Computed values

Calculations on ZnTe(110) (F-43m) on a ZnSnSb2(110) (I-42d) substrate with r2SCAN+rVV10 (remark: not checked against measurements) yield a valence band lineup (ZnTe measured from ZnSnSb2) of -0.68 eV and a conduction band lineup (ZnTe measured from ZnSnSb2) of 0.85 eV.